Calculated properties

Calculations on RbHoO₂ (R3̄m, rhombohedral) (temp. 300 K) with r2SCAN meta-GGA yield a median phonon group velocity (heat-carrying modes, minimum-κ direction) of 1.6 km/s and a median relaxation time τ of the heat carriers in the most thermally resistive direction of 12 ps.

With r²SCAN+U, we obtain for BaNi3FeO8 (C2/m) (at 300 K) a median phonon group velocity (heat-carrying modes, minimum-κ direction) of 2.9 km/s and a median relaxation time τ of the heat carriers in the most thermally resistive direction of 29 ps.

With r2SCAN meta-GGA, we obtain for RbKTl2O2 (Cm) (at 300 K) a median phonon group velocity (heat-carrying modes, minimum-κ direction) of 1.0 km/s and a median relaxation time τ of the heat carriers in the most thermally resistive direction of 30 ps.

Calculations on Co(SO₄)₂ (C2/m, monoclinic) (temp. 300 K) with r²SCAN+U+rVV10 yield a median phonon group velocity (heat-carrying modes) of 3.2 km/s.

Calculations on wesselsite (SrCuSi₄O₁₀) (temp. 300 K) with r2SCAN meta-GGA yield a median phonon group velocity (heat-carrying modes) of 2.2 km/s.

Calculations on γ-PdCl₂ (temp. 300 K) with r²SCAN+rVV10 yield a κ-weighted median phonon group velocity for transport along the most conductive direction of 2.3 km/s and a median lifetime of phonons carrying heat along the best-conducting direction of 7.1 ps.

With r2SCAN meta-GGA, we obtain for gamma′-V₂O₅ (Pnma, orthorhombic) (temp. 300 K) a κ-weighted median phonon group velocity for transport along the most conductive direction of 2.3 km/s and a median lifetime of phonons carrying heat along the best-conducting direction of 2.1 ps.

With r2SCAN meta-GGA, we obtain for NaNbO2 (P63/mmc) (at 300 K) a κ-weighted median phonon group velocity for transport along the most conductive direction of 3.4 km/s and a median lifetime of phonons carrying heat along the best-conducting direction of 9.8 ps.

With r2SCAN meta-GGA, we obtain for PbAs₂O₆ (P3̄1m, trigonal) (temp. 300 K) a median phonon group velocity (heat-carrying modes, minimum-κ direction) of 2.5 km/s and a median relaxation time τ of the heat carriers in the most thermally resistive direction of 15 ps.

With r2SCAN meta-GGA, we obtain for Er(SeO3)Cl (Pnma) (at 300 K) a median phonon group velocity (heat-carrying modes, minimum-κ direction) of 1.5 km/s and a median relaxation time τ of the heat carriers in the most thermally resistive direction of 9.9 ps.

Calculations on CaB₆O₁₀ (P2₁/c, monoclinic) (temp. 300 K) with r2SCAN meta-GGA yield a κ-weighted median phonon group velocity for transport along the most conductive direction of 3.0 km/s and a median lifetime of phonons carrying heat along the best-conducting direction of 5.4 ps.

Calculations on MnPdAsO₆ (C2/c, monoclinic) (temp. 600 K) with r²SCAN+U yield a median phonon group velocity (heat-carrying modes, minimum-κ direction) of 1.8 km/s and a median relaxation time τ of the heat carriers in the most thermally resistive direction of 4.0 ps.

Calculations on MnGeTeO₆ (P3̄1c, trigonal) (temp. 300 K) with r²SCAN+U yield a median phonon group velocity (heat-carrying modes, minimum-κ direction) of 2.1 km/s and a median relaxation time τ of the heat carriers in the most thermally resistive direction of 14 ps.

With r²SCAN+rVV10, we obtain for RbEuSiS₄ (P2₁2₁2₁, orthorhombic) (temp. 300 K) a κ-weighted median phonon group velocity for transport along the most conductive direction of 1.5 km/s and a median lifetime of phonons carrying heat along the best-conducting direction of 9.2 ps.

With r2SCAN meta-GGA, we obtain for KSmP₂S₆ (P2₁, monoclinic) (temp. 300 K) a median phonon group velocity (heat-carrying modes, minimum-κ direction) of 1.2 km/s and a median relaxation time τ of the heat carriers in the most thermally resistive direction of 15 ps.

With r2SCAN meta-GGA, we obtain for ZnAl₂SiO₆ (C2/c, monoclinic) (temp. 300 K) a κ-weighted median phonon group velocity for transport along the most conductive direction of 2.7 km/s and a median lifetime of phonons carrying heat along the best-conducting direction of 7.1 ps.

With r2SCAN meta-GGA, we obtain for HfSnO₄ (I4̄m2, tetragonal) (temp. 300 K) a κ-weighted median phonon group velocity for transport along the most conductive direction of 2.3 km/s and a median lifetime of phonons carrying heat along the best-conducting direction of 15 ps.

With r²SCAN+rVV10, we obtain for GeAs (R3m, rhombohedral) (temp. 300 K) a median phonon group velocity (heat-carrying modes, minimum-κ direction) of 1.2 km/s and a median relaxation time τ of the heat carriers in the most thermally resistive direction of 150 ps.

Calculations on orthorhombic SiP2 (Pbam) (at 300 K) with r²SCAN+rVV10 yield a κ-weighted median phonon group velocity for transport along the most conductive direction of 3.2 km/s and a median lifetime of phonons carrying heat along the best-conducting direction of 29 ps.

Calculations on MgSn2O3 (Pnma) (at 300 K) with r2SCAN meta-GGA yield a κ-weighted median phonon group velocity for transport along the most conductive direction of 1.8 km/s and a median lifetime of phonons carrying heat along the best-conducting direction of 8.2 ps.

With r2SCAN meta-GGA, we obtain for SrGe₂O₅ (Cmce, orthorhombic) (temp. 300 K) a κ-weighted median phonon group velocity for transport along the most conductive direction of 2.5 km/s and a median lifetime of phonons carrying heat along the best-conducting direction of 1.8 ps.

With r²SCAN+rVV10, we obtain for InBr₃ (C2/m, monoclinic) (temp. 600 K) a median phonon group velocity (heat-carrying modes, minimum-κ direction) of 0.98 km/s and a median relaxation time τ of the heat carriers in the most thermally resistive direction of 8.6 ps.

Calculations on MnSbSe₄ (C2/m, monoclinic) (temp. 600 K) with r²SCAN+rVV10 yield a median phonon group velocity (heat-carrying modes, minimum-κ direction) of 1.2 km/s and a median relaxation time τ of the heat carriers in the most thermally resistive direction of 32 ps.

Calculations on In(TeO₃)F (P2₁/c, monoclinic) (temp. 300 K) with r²SCAN+rVV10 yield a median phonon group velocity (heat-carrying modes, minimum-κ direction) of 1.4 km/s and a median relaxation time τ of the heat carriers in the most thermally resistive direction of 21 ps.

Calculations on TlGe3TaO9 (P-6c2) (at 300 K) with r2SCAN meta-GGA yield a median phonon group velocity (heat-carrying modes) of 1.6 km/s.

Calculations on NaNdS₂ (R3̄m, rhombohedral) (temp. 300 K) with r2SCAN meta-GGA yield a median phonon group velocity (heat-carrying modes, minimum-κ direction) of 2.0 km/s and a median relaxation time τ of the heat carriers in the most thermally resistive direction of 27 ps.

Calculations on AgIrF₅ (C2/c, monoclinic) (temp. 300 K) with r2SCAN meta-GGA yield a median phonon group velocity (heat-carrying modes, minimum-κ direction) of 1.0 km/s and a median relaxation time τ of the heat carriers in the most thermally resistive direction of 7.0 ps.

With r2SCAN meta-GGA, we obtain for CuP₂O₆ (C2/c, monoclinic) (temp. 300 K) a κ-weighted median phonon group velocity for transport along the most conductive direction of 1.6 km/s.

Calculations on ZnV₃O₇ (P1̄, triclinic) (temp. 300 K) with r²SCAN+U yield a median phonon group velocity (heat-carrying modes, minimum-κ direction) of 2.3 km/s and a median relaxation time τ of the heat carriers in the most thermally resistive direction of 8.5 ps.

Calculations on FeTa2S6 (Cm) (at 300 K) with r²SCAN+rVV10 yield a median phonon group velocity (heat-carrying modes, minimum-κ direction) of 1.4 km/s and a median relaxation time τ of the heat carriers in the most thermally resistive direction of 110 ps.

With r²SCAN+rVV10, we obtain for 1T-ZrTe2 (P-3m1) (at 300 K) a κ-weighted median phonon group velocity for transport along the most conductive direction of 1.5 km/s and a median lifetime of phonons carrying heat along the best-conducting direction of 18 ps.

With r2SCAN meta-GGA, we obtain for NaGe₃P₃ (Pmc2₁, orthorhombic) (temp. 300 K) a median phonon group velocity (heat-carrying modes, minimum-κ direction) of 1.1 km/s and a median relaxation time τ of the heat carriers in the most thermally resistive direction of 17 ps.